Calculated properties

[HSE06] wurtzite CdSe, (10-10) in-plane biaxial strain of +1%: calculated smallest direct gap = 1.497 eV; vs lab value: unstrained CdSe (P63mc): band gap 1.74 eV (300 K)
[r²SCAN+D3(BJ)] GaAl3P3Sb (Cm), under 2 GPa: calculated smallest direct gap = 0.725 eV
[HSE06] Cd6BeS3Te4 (R3m): calculated smallest direct gap = 0.968 eV
[r²SCANh] Mg4ZnO5 (R-3m), (0001) in-plane biaxial strain of +1.6%: calculated smallest direct gap = 5.023 eV
[PBEsol] InAlSb2 (R3m): calculated smallest direct gap = 0.407 eV
[DSH+SOC] LuSbO4 (I41/a): calculated smallest direct gap = 5.646 eV
[rSCAN] Al2BP3 (P3m1), under 3 GPa: calculated smallest direct gap = 1.626 eV
[DD-r²SCANH] Ca2ScBiO6 (Fm-3m): calculated smallest direct gap = 5.019 eV
[r²SCAN] MgNbRuAl (F-43m): calculated smallest direct gap = 1.263 eV
[DD-RSH-CAM] Al4As3Sb (P-4m2): calculated smallest direct gap = 1.672 eV
[LDA] RhTeBr (P3m1): calculated smallest direct gap = 1.013 eV
[HISS] Hg5SSe4 (I-4): calculated smallest direct gap = 0.223 eV